| Formula | Space group | System | Functional | Work function [eV] |
|---|---|---|---|---|
| B4Cr | Immm | (110) slab, non-spin-polarized | r2SCAN | 5.33 |